Simulation summary

compound; symmetry; system; theory; remark; result
B1 neptunium antimonide; -; -; MS-PBEl; -; magnetic moment 2.0 Bohr magnetons per atom
amorphous hafnium lutetium oxynitride (Lu/(Hf+Lu) = 0.4, N/(N+O) = 0.5); -; -; r2SCAN+rVV10; a learned potential made the glass; "κ_min (Cahill-Pohl, 300 K) 0.81 W/mK; high-temperature limit of the Cahill-Pohl minimum thermal conductivity 0.89 W/mK; compressional wave velocity 4.43 km/s; shear wave velocity 2.38 km/s"
Hf2TaAg; P4/mmm; -; DFT (r2SCAN); -; "absorption cross section per particle volume (C_abs/V) for a small sphere immersed in water, 400 to 700 nm 17 μm²/μm³; absorption cross section per particle volume (C_abs/V) for a small sphere immersed in water, 700 to 1350 nm 4.2 μm²/μm³"
CaMg4Si2; P4_2/mnm; -; DFT (r2SCAN); -; "reflectance at a wavelength of 450 nm 56 %; reflectance at a wavelength of 550 nm 59 %; reflectance at a wavelength of 633 nm 56 %; reflectance at a wavelength of 650 nm 55 %"
Cs4NaSnWO3F9; Pm; -; derived from HSE06, and from the study of self-trapping (r2SCAN, with the carrier's self-interaction removed), with any spin-orbit correction; -; calculated band gap (including any spin-orbit correction) minus the self-trapped electron level depth 1.79 eV
LaPd2F11; I4/mcm; -; DFT (r2SCAN); -; "energy above the hull (EAH) 29 meV/atom; cohesion energy 3.82 eV per atom; crystallographic density D_x 4.50 g/cc"
Lu2S3 (lutetium sulfide); Pnma; -; r2SCAN shifted to the HSE06 gap; -; "calculated optical absorption onset relative to E_g 0.65 eV; direct absorption onset at α = 10 μm⁻¹ 2.95 eV; coefficient of direct absorption for 589 nm light 0.87 per μm; η_max of an ideal 0.5 μm thick solar cell (direct transitions only) 13.7 %"
CsFeSiO4; F-43m; -; hybrid DFT (HSE06); -; calculated bandgap energy 4.5 eV
SrCo(PO4)2; C2/m; -; r2SCAN+U; -; "m_h* (∥ b) 1.2 m0; hole effective mass at 6° from [10−1] 1.9 m0; hole effective mass at 3° from [101] 12 m0"
PdSbF6 (001) surface; Fm-3m; 4.2 Å thick layer; WC; -; density of electronic states g(E) within roughly 0.2 eV on either side of the Fermi level 0.334 states/eV per atom
Hf4TaW3Si4; I-42m; ε_biax = -2.25% in the (001) plane; HISS; doubtful; density of electronic states g(E) within roughly 0.4 eV on either side of the Fermi level 0.328 states/eV per atom
BaRhAl6; P4/mmm; -; DFT (r2SCAN); -; DOS(E_F) 0.36 per eV per atom